When rhombohedral AlMoO3 in R3c, #161 (temperature: 300, mass of: Al, mass: 96.0) is calculated with Boltzmann equation in r2SCAN+U, with Al's mass set to 96, the mean phonon Γ/ω at 300 K (r2SCAN+U BTE, atomic mass of one species altered) is 1.62 %, the interband tunnelling share of the lattice thermal conductivity at 300 K (Boltzmann equation, r²SCAN+U, modified mass for one element) is 2.96 %, the relative contribution of four-phonon processes to the scattering of heat-carrying modes at 300 K, from the r²SCAN+U Boltzmann transport equation with the atomic mass of one element modified is 6.4 % and the κ-weighted median phonon MFP at 300 K with mass substitution on one element (Boltzmann transport, r2SCAN with Hubbard U) is 58.3 nm. When rhombohedral NbCo2Ni in R-3m, #166 is calculated with r2SCAN meta-GGA, the principal EFG component Vzz at the Co site is 1.36 ×10²¹ V/m², the η of the EFG at Co is 0.65, the magnitude of the Co quadrupole coupling constant is 13.8 MHz, the highest pure quadrupole resonance frequency of cobalt is 2.83 MHz, the principal EFG component Vzz at the Ni site is 2.53 ×10²¹ V/m² and the η of the EFG at Ni is 0.68. When tetragonal Sc2MgSn2 in P4/mbm, #127 is calculated with r2SCAN meta-GGA, the average interband ε₂ between 800 and 2500 nm is 25. We ran r2SCAN meta-GGA on monoclinic ordered In0.5Ga0.5F2 in C2/m, #12 and found that its Ga 4p electron count per atom (filled states) is 0.6, its VBM-referenced center of mass of the occupied Ga 4p partial DOS is -5.95 eV, its F 2p electron count per atom (filled states) is 5.6 and its VBM-referenced center of mass of the occupied F 2p partial DOS is -4.53 eV. When tetragonal NbFeIr2 in P4/mmm, #123 is calculated with r2SCAN meta-GGA (remark: metallic, and in good metals electrons carry most of the heat), the bulk-to-shear modulus ratio is 2.00, the longitudinal sound velocity vL is 5.38 km s⁻¹, the speed of sound (transverse waves) is 2.95 km s⁻¹, the mean sound speed is 3.29 km s⁻¹, the ΘD is 402 K and the κL,min is 1.1 W/(m·K). We ran r2SCAN-L on trigonal Ni2Au in P-3m1, #164 (constrained to the Rh2Au lattice) (remark: doubtful) and found that its magnetization M is 0.47 μ_B/atom. When the Ba/AlN (0001) interface is calculated with r2SCAN with HSE06 band edges (remark: this method failed its lab check), the ΦBn is 1.92 eV and the ΦBp is 3.69 eV. When tetragonal Pt3PdCo4 in P4mm, #99 is calculated with DFT-LDA, the magnetization M is 1.04 μ_B/atom. When trigonal Rb2SeF6 in P-3m1, #164 is calculated with r2SCAN meta-GGA, the Rb 4p electron count per atom (filled states) is 6.0, the VBM-referenced center of mass of the occupied Rb 4p partial DOS is -8.47 eV, the Se 4p electron count per atom (filled states) is 1.7, the VBM-referenced center of mass of the occupied Se 4p partial DOS is -6.21 eV, the F 2p electron count per atom (filled states) is 5.5 and the VBM-referenced center of mass of the occupied F 2p partial DOS is -3.23 eV. When the (011) orthorhombic Rb3AsTeS3 surface in Pnma, #62 is calculated with r2SCAN meta-GGA, the VBM depth below vacuum is 5.06 eV. When monoclinic K3Li2IO6 in C2/m, #12 is calculated with r2SCAN meta-GGA, the calculated Eg^dir (with SOC) is 2.89 eV. When NiIr3 in Cmmm is calculated with r2SCAN meta-GGA, the magnetization M is 0.54 μ_B/atom. We ran r2SCAN meta-GGA on orthorhombic lanthanum orthotellurate in P212121, #19 and found that its formation energy relative to the convex hull is 0.0 meV atom⁻¹, its atomization energy per atom is 5.76 eV per atom, its density is 6.11 g/cm^3 and its E_form (SOC) is -2.734 eV per atom. When tetragonal cesium azide in I4/mcm, #140 is calculated with r2SCAN meta-GGA, the αe is 6.70 and the averaged LO-phonon energy ELO is 23 meV. We ran r2SCAN shifted to the HSE06 gap on trigonal CaScIO6 in P-31c, #163 and found that its no(589 nm) is 1.89 and its refractive index nc at 589 nm is 1.79. When orthorhombic NiScInTe3 in Cmcm, #63 is calculated with r2SCAN+rVV10, the N(EF) with SOC is 0.47 per eV per atom.